Simulation summary

formula  functional  minimum distance across the interface d<sub>min</sub> [angstrom]  potential step due to the interface dipole [eV]
AgInTe<sub>2</sub>(110)/B<sub>4</sub>C(010) junction  r2SCAN+rVV10  2.17  0.41
Fm-3m Ag(100) on I4/m Ga2Te5(121)  r2SCAN+rVV10  2.71  -0.624